C4CaLiSc2 (space group #71); r2SCAN; volume of the conventional unit cell 204.5 Å³; number of formula units Z 2
KPtSr2YZn3 (space group #156); r²SCAN+rVV10; volume of the unit cell (Z = 1) 261.0 Å³
Pt2Se6Sn (space group #148); PBE+D3(BJ); cell volume V (hexagonal axes, Z = 3) 582.5 Å³; volume per atom 21.57 Å³
Ti2CrN3 (space group I4/mmm); MACE-MPA-0 (machine-learned potential); cell volume 110.0 Å³; number of atoms in the cell 12
Tl2AgVCl6 (space group C2/m); r²SCAN+U; volume of the conventional unit cell (20 atoms) 560.2 Å³
CoIr2 (space group P63/mmc); r2SCAN; conventional cell volume 160.1 Å³; number of atoms in the cell 12; volume per atom 13.34 Å³
Ba2Cd2OP2 (space group #139); MACE-MPA-0 (machine-learned potential); unit cell volume 350.6 Å³; number of formula units Z 2; volume per atom 25.04 Å³
ZnZrN (space group P4/nmm); r2SCAN; unit cell volume 78.36 Å³; number of atoms in the cell 6; volume per atom 13.06 Å³
Ag2InSn (space group #156); PBEsol; cell volume (8 atoms) 168.0 Å³; volume per atom 21.00 Å³
PbCdSe2 (space group P63mc); PBEsol; cell volume 235.7 Å³; number of atoms in the cell 8; volume per atom 29.46 Å³
BaNbO6Sb (space group #149); r2SCAN; unit-cell volume 142.3 Å³; number of formula units Z 1
Ti3PtP2 (space group Pmma); r²SCAN+rVV10; unit cell volume (12 atoms) 187.0 Å³; volume per atom 15.58 Å³
Hg13Cd2 (space group R-3m); r2SCAN; volume of the conventional unit cell (hexagonal axes, 45 atoms) 1216 Å³
PbSi3Sn4 (space group #160); r2SCAN; conventional cell volume (hexagonal axes) 717.9 Å³; number of formula units Z 3
CaNb2O6 (calcium metaniobate) (space group #12); r2SCAN; unit cell volume (18 atoms) 248.5 Å³; volume per atom 13.81 Å³
AlInScSn (space group #2); HISS; cell volume (Z = 1) 84.80 Å³
K4CdSF4 (space group I4/mmm); r2SCAN; cell volume 387.4 Å³; number of formula units Z 2
B8GdIr2Sm (space group #139); PBE+U; unit cell volume 541.0 Å³; number of atoms in the cell 48
Sc4TiVPd6 (space group C2/m); PBEsol; cell volume (24 atoms) 398.8 Å³; volume per atom 16.62 Å³
LiGaGe (space group P63mc); r2SCAN; cell volume V (6 atoms) 102.3 Å³
AlAsIn2P2 (space group #8); PET-MAD-S 1.6 (machine-learned potential); unit cell volume 295.8 Å³; number of atoms in the cell 12
IrO3 (iridium trioxide) (space group #167); MACE-MPA-0 (machine-learned potential); volume of the conventional unit cell (hexagonal axes) 273.1 Å³; number of atoms in the cell 24; volume per atom 11.38 Å³
Be2Ge2Th (space group #129); r2SCAN; volume of the conventional unit cell (10 atoms) 163.7 Å³
marcasite-type ruthenium diarsenide (space group #58); PBE+D3; volume of the unit cell (6 atoms) 99.72 Å³
AsGaO6Ti (space group #14); r²SCAN+rVV10; unit cell volume 350.3 Å³; number of formula units Z 4
As23B23GeSi (space group #156); r²SCAN+rVV10; conventional cell volume 667.2 Å³; number of atoms in the cell 48; volume per atom 13.90 Å³
Al3In2P5 (space group #119); r2SCAN; unit cell volume 450.0 Å³; number of formula units Z 2
wulfenite (lead molybdate) (space group #88); r2SCAN; unit-cell volume 359.0 Å³; number of atoms in the cell 24; volume per atom 14.96 Å³
CsOsF6 (space group R-3); vdW-DF-cx; cell volume (hexagonal axes, 24 atoms) 435.8 Å³; volume per atom 18.16 Å³
Cu5Ir3 (space group #123); r2SCAN; unit cell volume (Z = 1) 100.5 Å³
Ga2Ge2O5 (space group #164); rev-vdW-DF2; unit-cell volume (Z = 1) 107.0 Å³; volume per atom 11.89 Å³
BInMg15P32Sn15 (space group #1); r²SCANh; unit-cell volume 1558 Å³; number of atoms in the cell 64